compound  space group  case  theory  volume per atom [Å³/atom]
PrRu₄P₁₂  Im3̄  -  r²SCAN0  15.2
RbTlBr₂Cl  I4/mcm  -  r²SCAN+rVV10  34.9
SrCaZn  P4/nmm  -  mBEEF  36.5
CaZnO₂  R3̄m  -  HSE  11.6
Sr₂Cr₂O₅N  P4/mmm  -  r²SCAN+U  11.2
ordered PbSe₀.₂₅Te₀.₇₅  P4/mmm  +1.5% biaxial strain in the (110) plane  GFN1-xTB (tight binding)  30.1
TaSe₅  Cmcm  -  r²SCAN+rVV10  24.8
HgInAs  C2/m  -  TM  23.1
Cu2HgSnTe3Se  Cm  -  r²SCAN  28.8
CuWTe₂Cl  P3m1  -  HSE06+D3  21.4
AgScSnS₃  Pnma  -  r²SCAN  22.3
W3Co2Rh  P-1  -  r²SCAN  13.5